formula, symmetry, theory, "relative change in magnetic moment per unit volumetric strain, (dM/M)/(dV/V)", bulk modulus under hydrostatic loading [GPa], observed
Ba₂MgRh₄Sb₃, "P4̄m2, #115", r2SCAN, 3.77, 89.5, -
CrTi₂Te₆, "P3̄m1, #164", r²SCAN+rVV10, 0.39, 33.3, -
V₂MnIr₂CuGa₂, "P4̄m2, #115", r2SCAN, 1.13, 201, -
bcc Fe, "Im3̄m, #229", r2SCAN, 0.46, 184, bulk modulus = 168 GPa (bcc)
Ti₆IrBi₂, "P6̄2m, #189", r2SCAN, 4.81, 107, -
YMn₄Si₂, "Cmmm, #65", r2SCAN, 1.09, 96.0, -
CuGaRhO₄, "P4₁22, #91", r2SCAN, -0.01, 171, -
Rh₂RuO₆, "P4₂/mnm, #136", r2SCAN, 11.5, 263, -
ScMnPd₂, "Fm3̄m, #225", r2SCAN, 0.28, 128, -
Cr₃NbS₈, "R3̄m, #166", r2SCAN, 0.59, 50.9, -
Eu₅Pd₂, "C2/c, #15", r2SCAN, -0.02, 29.0, -
ZrCrAl₆, "P4/mmm, #123", r2SCAN, 1.34, 105, -
Mo₃MnB₃, "Cmcm, #63", r2SCAN, 3.01, 283, -
Mn₂CoIn, "Imm2, #44", r2SCAN, 0.54, 98.9, -
Ag₅Cu₂F₁₂, "C2/m, #12", r2SCAN, -0.39, 62.3, -
V₂Te₃Se, "Pm, #6", r²SCAN+rVV10, 0.63, 34.8, -